r²SCAN gives the (121) surface of Gd2ReO5 (space group P4/n) a specific surface energy of 1.26 J/m².

r²SCAN gives EuPtGe3 (space group I4mm) a (ρλ)_max (worst transport axis) of 33.0 ×10⁻¹⁶ Ω m².

r²SCAN predicts that a neutral Nb vacancy defect (VNb) in Cu3NbS3Se (space group R3m) (32-site supercell) has a net spin magnetisation per cell of 1 Bohr magnetons and a largest on-site spin moment of 0.145 Bohr magnetons.

HSE06, as a correction to r2SCAN+rVV10 predicts that the (010) surface of LiMgInO3 (space group Imm2) has a surface HSE06 ionisation potential (IP) of 6.24 eV and a surface HSE06 electron affinity of 1.97 eV.

r²SCAN predicts that Ca2RuAgN (space group P4/mmm) has a colour parameter L* of 80, a redness (a*) of 1, a yellowness (b*) of 1 and a CIELAB chroma C* of 2.

r2SCAN with HSE06 band edges predicts that a Ca vacancy defect (VCa) in CaIr2P2 (space group P3_221) (in the growth limit that most favours this defect) (remark: further charges may be stable) has an E_form (E_F at midgap) of 1.00 eV.

r²SCAN predicts that YbAg2Si2 (space group I4/mmm) has a Si 3p electron count per atom (filled states) of 3.2 and a centroid of the occupied Si 3p PDOS (E_F = 0) of -3.35 eV.

r²SCAN gives Ca2ZnGe2 (space group C2/m) a Drude plasma frequency of 1.49 eV, a root mean square (RMS) electron velocity on the Fermi surface of 3.85 ×10⁵ m/s, a bulk resistivity × electron mean free path of 97.2 ×10⁻¹⁶ Ω m², a smallest principal plasma frequency of 1.06 eV, a largest intraband plasma frequency of 1.84 eV and a resistivity × MFP along the best axis of 68.7 ×10⁻¹⁶ Ω m².

r²SCAN predicts that ZrMoSi (space group Pnma) has a critical temperature for superconductivity with Coulomb parameter μ* = 0.10 of 0.52 K and a critical temperature for superconductivity with Coulomb parameter μ* = 0.16 of 0.00 K.

r²SCAN gives Ca4Ga2Sn5 (space group P2/m) a distance between nearest gallium atoms of 2.39 angstrom, a nearest-neighbour bond length d(Ga–Sn) of 2.65 angstrom, a distance between nearest tin atoms of 2.88 angstrom, a nearest-neighbour bond length d(Ca–Ga) of 3.33 angstrom and a nearest-neighbour bond length d(Ca–Sn) of 3.33 angstrom.

r²SCAN predicts that the 193Ir Mössbauer spectrum of YV2Ir2 (space group I4/mmm) has an isomer shift (IS) at the Ir site relative to Ir metal of 2.87 mm/s.

rVV10 gives chalcopyrite LiInTe2 (space group I-42d) a ΔH_f of -0.60 eV/atom.

r²SCAN predicts that the 119Sn Mössbauer spectrum of BaCo2Sn2O7 (space group C2/m) has an isomeric shift of Sn referred to CaSnO3 or SnO2 of 0.11 mm/s, a Mössbauer quadrupole splitting of tin of 0.40 mm/s, an electric field gradient V_zz at Sn of -4.78 ×10²¹ V/m² and a η_Q(Sn) of 0.02.

r²SCAN gives GdAu2Si2 (space group I4/mmm) an interband contribution to ε_2 at 0.5 eV of 14, an interband contribution to ε_2 at 0.75 eV of 30, an interband contribution to ε_2 at 1 eV of 30, an interband contribution to ε_2 at 1.25 eV of 25, an interband contribution to ε_2 at 1.5 eV of 20 and an interband contribution to ε_2 at 2 eV of 19.

r²SCAN gives the (10-10) surface of Ca2IrO4 (space group P-62m) a work function Φ of 4.23 eV.

r2SCAN+rVV10 predicts that Sr2InBiAs (space group P21/m) has an As-4p N(E_F) per eV per As atom of 0.039.

r²SCAN predicts that BaMgAg4Zn2 (space group R-3m) has an interband contribution to ε_2 at 3 eV of 7.3 and an interband contribution to ε_2 at 5 eV of 3.4.

PBEsol+U gives Tl2SnZn2Te4 (space group C2/m) (remark: doubtful: the gap is so narrow that the bands may be inverted) an electron band mass of 0.18 m_e.

r2SCAN+rVV10 predicts that BaTe5 (space group Cmmm) has a (ρλ)_max (worst transport axis) of 43.4 ×10⁻¹⁶ Ω m².

HSE gives NiTi2O5 (space group C2/c) a magnitude of the largest Ni magnetic moment within atomic spheres of 1.71 Bohr magnetons.

r2SCAN+rVV10 gives ordered Rb1.5Li0.5Se (space group Ibam) a ΔH_f of -1.26 eV/atom.

r2SCAN+rVV10 gives C9H10BrIO (space group P-1) a size of the I NMR quadrupolar coupling C_Q of 2280 MHz, a highest zero-field quadrupole resonance frequency of the I nuclei of 642 MHz, an electric field gradient V_zz at Br of 40.6 ×10²¹ V/m², a η_Q(Br) of 0.17, a size of the Br NMR quadrupolar coupling C_Q of 303 MHz and a highest zero-field quadrupole resonance frequency of the Br nuclei of 152 MHz.

HSE predicts that Mn4LiCo7Si4 (space group Fd-3m) (widely separated impurity pair) has a density of electronic states g(E) within roughly 0.4 eV on either side of the Fermi level of 0.242 states/eV per atom, a spin polarization ratio near the Fermi energy of 21.68 %, a net spin magnetisation per cell of 42.21 Bohr magnetons and a largest on-site spin moment of 3.636 Bohr magnetons.

r2SCAN+rVV10 gives SiO2 (110) (I-42d)/AlInN2 (010) [wurtzite (10-10)] a shortest distance across the interface of 1.70 angstrom.

r2SCAN+rVV10 gives BaP (space group Pbca) (temperature: 300 K) a heat-carrier mean free path (median) of 26 nm, a median v_g of heat-carrying phonons of 1.8 km s⁻¹ and a median lifetime of the phonons responsible for heat conduction of 14 ps.

r2SCAN+rVV10 gives C2H10N2Nd2O16S4 (space group P-1) an elastic stiffness constant C11 of 99.0 GPa, an elastic stiffness constant C12 of 31.1 GPa, an elastic stiffness constant C13 of 34.0 GPa, an elastic stiffness constant C22 of 92.0 GPa, an elastic stiffness constant C23 of 30.0 GPa and an elastic stiffness constant C33 of 64.1 GPa.

r2SCAN+SOC predicts that antiperovskite Nd3InC (remark: The undoped crystal's own electrons and holes change the coefficient by 10 μV/K or more up to 10²¹ per cm³ at 300 K, up to 10²¹ at 600 K and up to 10²¹ at 900 K, and the second set's often at heavier doping and lower temperature too. Those values hang on the overlap, and on giving electrons and holes the same relaxation time. r2SCAN can close a real gap. In the DFT code and without spin-orbit coupling, HSE06 gives these bands no gap) has a S (undoped, τ ∝ 1/DOS, 300 K) of 14 uV/K, a S (undoped, τ ∝ 1/DOS, 600 K) of 13 uV/K and a S (undoped, τ ∝ 1/DOS, 900 K) of -3 uV/K.

r2SCAN+rVV10 with HSE06 band edges gives Sc(0001) on CaMoO4(112) (scheelite structure) (remark: the interface didn't stay intact) an n-type Schottky barrier height of 0.69 eV.

HSE12s gives VPt (space group P4/mmm) (+4.5% biaxial strain in the (100) plane) a lowest zone-center optical phonon frequency (negative if imaginary) of 133.9 1/cm.

PET-OMat-S (machine-learned potential) predicts that Cu2NiSn (space group R3m) has a C11 of 198.5 GPa, a C12 of 108.3 GPa, a C13 of 79.24 GPa, a C33 of 222.2 GPa and a C44 of 21.30 GPa.

r2SCAN+U gives MnAl2TeO8 (space group Cmmm) (temperature: 600 K) an a-axis phonon thermal conductivity κ_ph of 17 W m⁻¹ K⁻¹, a κ_ph ∥ b of 9.9 W m⁻¹ K⁻¹ and a LTC along the c-axis of 20 W m⁻¹ K⁻¹.

r²SCAN gives V5Ru6As (space group Immm) a V 3d electron count per atom (filled states) of 3.8, a centroid of the occupied V 3d PDOS (E_F = 0) of -2.41 eV, a Ru 4d electron count per atom (filled states) of 7.3, a centroid of the occupied Ru 4d PDOS (E_F = 0) of -3.19 eV, an As 4s electron count per atom (filled states) of 1.5 and a centroid of the occupied As 4s PDOS (E_F = 0) of -12.95 eV.